Simulation summary

Ca2V2O7 in P-1
functional: r²SCAN
volume of the conventional unit cell (22 atoms): 289.1 Å³